First-principles data

crystal; space group; theory; remark; result
rhombohedral Cu5W; R32; r2SCAN; -; "unit cell volume (hexagonal axes) 222.4 Å³; number of atoms in the cell 18"
orthorhombic PbPd7Sb2; Fmmm; r2SCAN; -; volume of the conventional unit cell (Z = 4) 733.2 Å³
NbMoCN; C2; SevenNet-0 (machine-learned potential); -; "cell volume V 175.6 Å³; number of atoms in the cell 16"
tetragonal IrTa2; I4/mcm; PBEsol; -; unit-cell volume (Z = 4) 205.0 Å³
orthorhombic ordered In0.75Ga0.25Sb0.25As0.75; Amm2; optPBE-vdW; -; "conventional cell volume 482.2 Å³; number of atoms in the cell 16"
trigonal Re2PbO6; P-31m; r2SCAN; -; unit cell volume (9 atoms) 127.1 Å³
trigonal CdAgLaP2; P3m1; r2SCAN; -; "cell volume 112.7 Å³; number of formula units Z 1; volume per atom 22.53 Å³"
cubic Zr2SiN4; Fd-3m; r2SCANh; -; "unit-cell volume 657.4 Å³; number of formula units Z 8; volume per atom 11.74 Å³"
orthorhombic ordered Zr0.25Ti0.75N; Cmmm; r2SCAN; -; "unit cell volume 162.6 Å³; number of atoms in the cell 16"
CeNiTeO6; P42nm; r2SCAN+U; -; "cell volume V (18 atoms) 227.3 Å³; volume per atom 12.63 Å³"
Cd3Mg3SSe5; Cm; MACE-MPA-0 (machine-learned potential); -; cell volume V (24 atoms) 673.1 Å³
cubic Rh3V; Pm-3m; PW91; -; "volume of the conventional unit cell 55.06 Å³; number of atoms in the cell 4; volume per atom 13.77 Å³"
Cs2RuIr7Te16; Pm; r2SCAN+rVV10; -; "conventional cell volume (26 atoms) 689.3 Å³; volume per atom 26.51 Å³"
monoclinic InTeS; P21/c; PET-OMAD-S (machine-learned potential); doubtful: it relaxed to a cell whose proportions differ from the given one's by over 8%; "unit cell volume (Z = 4) 319.6 Å³; volume per atom 26.63 Å³"
rock-salt SrS; Fm-3m; r2SCAN; -; unit-cell volume (Z = 4) 221.1 Å³
CsAuO; I4/mmm; PBEsol; -; "volume of the unit cell (24 atoms) 625.7 Å³; volume per atom 26.07 Å³"
spinel CdTm2S4; -; AM05; -; "cell volume V 1347 Å³; number of atoms in the cell 56"
orthorhombic Sn2Pt2Mg; Pmmn; r2SCAN+rVV10; -; unit-cell volume (Z = 2) 195.4 Å³
rhombohedral GaScO3; R32; PBEsol; -; cell volume (hexagonal axes, Z = 6) 320.4 Å³
RbTlGeO3; P-1; r2SCAN; -; unit cell volume (Z = 2) 245.5 Å³
tetragonal Ag2PdLiZr8; I4/mmm; HSE12; -; volume of the conventional unit cell (24 atoms) 501.2 Å³
orthorhombic RbHClF; Ima2; r2SCAN; -; volume of the conventional unit cell (Z = 4) 347.7 Å³
cubic Rh2NaH6; Fm-3m; r2SCAN; -; "volume of the conventional unit cell 316.8 Å³; number of formula units Z 4"
PbFCl-type YOCl; -; MACE-MPA-0 (machine-learned potential); -; unit-cell volume (6 atoms) 101.3 Å³